cesium silver plutonium chloride Cs3Ag2PuCl8 [C2/m, No. 12] by r2SCAN+U -> Vzz(Ag) -11.2 ×10²¹ V/m², EFG asymmetry parameter η at the Ag site 0.15
amorphous Ta2O5, Os_Ta, site average by DFT-HSE06 (remark: this method missed its lab check; a learned potential made the glass) -> vertical level position in the gap measured from EV, charge change -3 to -2 3.61 eV, vertical charge transition level below the CBM, charge -3 to -2 1.28 eV
NSe2O [P-1, No. 2], under an applied pressure of 2 GPa by PET-OMat-S+D3(BJ) (machine-learned potential) -> lowest Γ-point phonon frequency excluding acoustic modes (imaginary reported as negative) 40.66 cm^-1
potassium sodium iridium bromide KNa2IrBr6 [R3, No. 146] by r2SCAN+rVV10 -> mean atomic volume 29.2 Å^3/atom
barium platinum rhodium nitride Ba2PtRhN2 [Pmmm, No. 47] by DFT-r2SCAN -> ωp 4.58 eV, root-mean-square Fermi velocity 7.33 ×10⁵ m/s, product of electrical resistivity ρ and carrier mean free path λ 17.6 ×10⁻¹⁶ Ω m², lowest plasma frequency ωp 1.56 eV, maximum Drude plasma frequency 5.53 eV, ρλ along the most favorable axis 12.2 ×10⁻¹⁶ Ω m²
magnesium platinum silicide MgPt2Si [Cmcm, No. 63] by DFT-r2SCAN -> ωp 5.22 eV, root-mean-square Fermi velocity 8.58 ×10⁵ m/s, product of electrical resistivity ρ and carrier mean free path λ 16.2 ×10⁻¹⁶ Ω m², lowest plasma frequency ωp 4.09 eV, maximum Drude plasma frequency 6.08 eV, ρλ along the most favorable axis 12.2 ×10⁻¹⁶ Ω m²
CuCN (copper(I) cyanide) [R3m, No. 160], same cell size and shape as AgCN by PET-MAD-S 1.6+D3(BJ) (machine-learned potential) (remark: doubtful: it relaxed to a cell whose proportions differ from the given one's by over 8%) -> lowest Γ-point phonon frequency excluding acoustic modes (imaginary reported as negative) 200.7 cm^-1
Mg2Co intermetallic [Fddd, No. 70] by DFT-r2SCAN -> bulk modulus B 68 GPa